{"compound": "Ba3MgSb2O9", "space_group": "P63/mmc", "method": "r2SCAN meta-GGA", "elastic stiffness constant C11 [GPa]": 204, "elastic stiffness constant C12 [GPa]": 70.0, "elastic stiffness constant C13 [GPa]": 53.5, "elastic stiffness constant C33 [GPa]": 239, "elastic stiffness constant C44 [GPa]": 39.6}
{"compound": "Sc2Zr2BiSb", "space_group": "I4mm", "method": "r2SCAN meta-GGA", "elastic stiffness constant C11 [GPa]": 111, "elastic stiffness constant C12 [GPa]": 69.2, "elastic stiffness constant C13 [GPa]": 55.1, "elastic stiffness constant C33 [GPa]": 168, "elastic stiffness constant C44 [GPa]": 39.2, "elastic stiffness constant C66 [GPa]": 52.8}
{"compound": "NdFe4P12", "space_group": "Im-3", "method": "r2SCAN meta-GGA", "elastic stiffness constant C11 [GPa]": 347, "elastic stiffness constant C12 [GPa]": 74.0, "elastic stiffness constant C44 [GPa]": 125}
{"compound": "BaSrPd2P2", "space_group": "P-3m1", "method": "r2SCAN meta-GGA", "elastic stiffness constant C11 [GPa]": 142, "elastic stiffness constant C12 [GPa]": 78.3, "elastic stiffness constant C13 [GPa]": 39.0, "elastic stiffness constant C33 [GPa]": 111, "elastic stiffness constant C44 [GPa]": 31.5, "elastic stiffness constant C14 [GPa]": 3.1}
{"compound": "Cu4Au3Zn4", "space_group": "Immm", "method": "r2SCAN meta-GGA", "elastic stiffness constant C11 [GPa]": 163, "elastic stiffness constant C12 [GPa]": 142, "elastic stiffness constant C13 [GPa]": 116, "elastic stiffness constant C22 [GPa]": 142, "elastic stiffness constant C23 [GPa]": 130, "elastic stiffness constant C33 [GPa]": 200}
{"compound": "YAlCO", "space_group": "P63mc", "method": "r2SCAN meta-GGA", "elastic stiffness constant C11 [GPa]": 303, "elastic stiffness constant C12 [GPa]": 79.8, "elastic stiffness constant C13 [GPa]": 104, "elastic stiffness constant C33 [GPa]": 285, "elastic stiffness constant C44 [GPa]": 114}
{"compound": "ZnMnZrS4", "space_group": "Imma", "method": "r2SCAN meta-GGA", "elastic stiffness constant C11 [GPa]": 115, "elastic stiffness constant C12 [GPa]": 42.0, "elastic stiffness constant C13 [GPa]": 64.0, "elastic stiffness constant C22 [GPa]": 139, "elastic stiffness constant C23 [GPa]": 56.4, "elastic stiffness constant C33 [GPa]": 103}
{"compound": "SrY2PdO6", "space_group": "P21/c", "method": "r2SCAN meta-GGA", "elastic stiffness constant C44 [GPa]": 54.2, "elastic stiffness constant C55 [GPa]": 64.5, "elastic stiffness constant C66 [GPa]": 46.7, "elastic stiffness constant C15 [GPa]": 0.0, "elastic stiffness constant C25 [GPa]": 1.0, "elastic stiffness constant C35 [GPa]": -10.4}
{"compound": "Ca2GeS4", "space_group": "Fddd", "method": "r2SCAN+rVV10", "elastic stiffness constant C11 [GPa]": 79.0, "elastic stiffness constant C12 [GPa]": 29.6, "elastic stiffness constant C13 [GPa]": 40.4, "elastic stiffness constant C22 [GPa]": 87.6, "elastic stiffness constant C23 [GPa]": 29.4, "elastic stiffness constant C33 [GPa]": 100}
{"compound": "Ca2IrCu3Ge4", "space_group": "P-4m2", "method": "r2SCAN meta-GGA", "elastic stiffness constant C11 [GPa]": 136, "elastic stiffness constant C13 [GPa]": 80.5, "elastic stiffness constant C33 [GPa]": 158, "elastic stiffness constant C44 [GPa]": 35.8, "elastic stiffness constant C66 [GPa]": 26.7}
{"compound": "MgGeSb2", "space_group": "I-42d", "method": "r2SCAN+rVV10 and r2SCAN", "elastic stiffness constant C11 [GPa]": 67.8, "elastic stiffness constant C12 [GPa]": 36.4, "elastic stiffness constant C13 [GPa]": 38.2, "elastic stiffness constant C33 [GPa]": 58.1, "elastic stiffness constant C44 [GPa]": 28.8, "elastic stiffness constant C66 [GPa]": 24.7}
{"compound": "MgPtSn2", "space_group": "Cmcm", "method": "r2SCAN meta-GGA", "elastic stiffness constant C11 [GPa]": 138, "elastic stiffness constant C12 [GPa]": 67.1, "elastic stiffness constant C13 [GPa]": 60.6, "elastic stiffness constant C22 [GPa]": 144, "elastic stiffness constant C23 [GPa]": 60.7, "elastic stiffness constant C33 [GPa]": 135}